{"compound": "Sc8PdAu2", "space_group": "C2/m", "method": "r²SCAN", "calculated band gap with spin-orbit coupling [eV]": 0.00}
{"compound": "La0.75Lu1.25O3", "space_group": "Ia-3", "system": "random alloy", "method": "HSE", "calculated band gap with spin-orbit coupling [eV]": 4.86}
{"compound": "FeAlAm3S7", "space_group": "P63", "method": "r²SCAN", "calculated band gap with spin-orbit coupling [eV]": 0.00}
{"compound": "Ag2SbSe2S", "space_group": "No. 36", "method": "r2SCAN+rVV10", "calculated band gap with spin-orbit coupling [eV]": 0.00}